Simulation summary

compound & theory & remark & ΦBn [eV] & ΦBp [eV] \\
\hline
tetragonal Sn(100)/hexagonal CdS(11-20) stack & r2SCAN+rVV10 with HSE06 band edges & this method failed a lab check: a barrier's change between two metals on one substrate & 0.31 & 1.89 \\
YPt3 on GaP(001) & r2SCAN with HSE06 band edges & this method failed its lab check & 1.19 & 1.05 \\